We ran r²SCAN on Cs2MgBr2Cl2 in I4/mmm and found that its volume of the unit cell (14 atoms) is 472.5 Å³ and its volume per atom is 33.75 Å³.
When TaVAl6 in P4/mmm is calculated with r²SCAN, the unit-cell volume (Z = 1) is 120.5 Å³ and the volume per atom is 15.06 Å³.
When GaIn2N3 in Cmcm is calculated with PBEsol, the volume of the conventional unit cell is 323.7 Å³ and the number of formula units Z is 4.
When Rh5Cd2SiB2 in Pmc21 is calculated with r²SCAN, the volume of the unit cell (20 atoms) is 264.8 Å³.
When Ca2NiAuN in P4/mmm is calculated with r²SCAN, the unit cell volume (5 atoms) is 89.37 Å³.
When ordered Sn0.125Ge0.125Si0.75 in Cm is calculated with r2SCAN+SOC, the unit-cell volume (16 atoms) is 352.9 Å³.
We ran r²SCAN on Pt2CuAl3 in Cmmm and found that its unit-cell volume (Z = 2) is 167.0 Å³.
When LiHgCl3 in C2/m is calculated with PET-OMat-S+D3(BJ) (machine-learned potential), the unit-cell volume (20 atoms) is 490.0 Å³ and the volume per atom is 24.50 Å³.
We ran HSE06 on ordered MgTe0.25S0.75 in Cm and found that its unit cell volume is 401.1 Å³ and its number of atoms in the cell is 16.
We ran HSE06+D3(BJ) on ordered ZrTe0.75Se0.25 in I4mm and found that its volume of the unit cell is 349.7 Å³, its number of atoms in the cell is 16 and its volume per atom is 21.85 Å³.
When rock-salt rubidium chloride in Fm-3m is calculated with PBE, the unit cell volume is 300.7 Å³ and the number of atoms in the cell is 8.
When CsPSO2 in Immm is calculated with r²SCAN, the volume of the conventional unit cell (20 atoms) is 506.3 Å³.
We ran PET-OMAD-S (machine-learned potential) on MoCuAl4 in P4/mmm and found that its unit cell volume is 100.8 Å³ and its number of atoms in the cell is 6.
We ran rev-vdW-DF2 on ordered Ge0.8Sn0.2Te in R-3m and found that its volume of the unit cell (hexagonal axes) is 872.3 Å³ and its number of atoms in the cell is 30.
When TiMo3Te8 in Imm2 is calculated with rev-vdW-DF2, the unit cell volume is 611.1 Å³, the number of formula units Z is 2 and the volume per atom is 25.46 Å³.
We ran PET-MAD-S 1.6 (machine-learned potential) on ordered AlSb0.25As0.75 in P-43m and found that its unit cell volume is 196.1 Å³ and its number of atoms in the cell is 8.
When PbSiSb2 in R3m is calculated with PBEsol, the conventional cell volume (hexagonal axes) is 383.5 Å³ and the number of formula units Z is 3.
We ran r²SCAN on Ag16Hg7RuSi8O32 in P1 and found that its volume of the conventional unit cell (Z = 1) is 902.4 Å³.
When Li5Ni8Cu3Bi8 in R-3m is calculated with r2SCAN+rVV10, the conventional cell volume (hexagonal axes) is 2523 Å³ and the number of formula units Z is 6.
We ran optB88-vdW on rutile zinc(II) fluoride and found that its unit cell volume is 71.34 Å³, its number of formula units Z is 2 and its volume per atom is 11.89 Å³.
When TiNbCN in I-4m2 is calculated with LDA, the cell volume is 161.1 Å³ and the number of formula units Z is 4.
We ran optB88-vdW on MoCo2B4 in Immm and found that its unit cell volume (14 atoms) is 115.9 Å³.
When Ta4VC5 in Immm is calculated with PET-OMat-S (machine-learned potential), the unit-cell volume (20 atoms) is 217.3 Å³.
When ordered BiSb1.5P1.5 in P-1 is calculated with r2SCAN+rVV10, the volume of the unit cell is 1795 Å³ and the number of atoms in the cell is 64.
When Eu2Hg6Al3 in R-3c is calculated with PBE+U, the volume of the unit cell (hexagonal axes, 66 atoms) is 1589 Å³.
When Sr2YFe3O8 in P4/mmm is calculated with r2SCAN+U, the unit cell volume is 174.9 Å³, the number of atoms in the cell is 14 and the volume per atom is 12.49 Å³.
We ran PBE on CoPd5Bi2 in Pmma and found that its cell volume V is 278.6 Å³, its number of atoms in the cell is 16 and its volume per atom is 17.41 Å³.
We ran MACE-MPA-0 (machine-learned potential) on AlGaSbAs in Pmm2 and found that its unit cell volume (4 atoms) is 106.2 Å³.
We ran r2SCAN+rVV10 on SrPb4 in I4/mmm and found that its unit-cell volume is 347.7 Å³ and its number of formula units Z is 2.
We ran r2SCAN+SOC on In3AlN2As2 in P3m1 and found that its conventional cell volume (8 atoms) is 159.5 Å³.
When YAg3 in Fm-3m is calculated with SevenNet-0 (machine-learned potential), the cell volume V is 336.4 Å³, the number of atoms in the cell is 16 and the volume per atom is 21.03 Å³.
When Zr2SnGeO8 in I-42m is calculated with revPBE, the volume of the conventional unit cell (24 atoms) is 277.7 Å³.